Calculated properties

GGA-PBE predicts that La<sub>3</sub>W<sub>2</sub>N<sub>7</sub> (Fmm2) has a volumetric mass density of 8.67 g cm⁻³ and an E<sub>coh</sub> per atom of 6.61 eV/atom.

GGA-PBE predicts that TiFeH6 (R-3) has a net spin moment of 0.00 μB per atom.

r²SCAN predicts that VPO<sub>4</sub>·H<sub>2</sub>O (C2/c) has an atomic volume of 9.7 Å3/atom.

r2SCAN, for the best-conducting or the mean polarisation predicts that Li3Pd4Pb (P4/mmm) (wavelength: 633, thickness: 10) has an energy of the lowest-lying plasmon mode for the most conducting or the mean polarization of 7.82 eV.

GGA-PBEsol predicts that YGaN<sub>2</sub> (P3m1) (remark: doubtful) has a hole effective mass m<sub>h</sub>* harmonically averaged over directions of 1.643 mₑ.

GGA-PBEsol predicts that CaI<sub>2</sub> (Pnnm) (+1.6% strain applied along the [010] axis) has a static dielectric constant ε<sub>0</sub> of 7.8.

r²SCAN gives RuIrCu<sub>2</sub>Zn<sub>4</sub> (Amm2) a ΔE<sub>f</sub> of -0.14 eV/atom.

r²SCAN predicts that delafossite CuCoO<sub>2</sub> has a volumetric mass density of 6.56 g cm⁻³, an energy relative to the most stable decomposition products of -60 meV per atom and an E<sub>coh</sub> per atom of 4.69 eV/atom.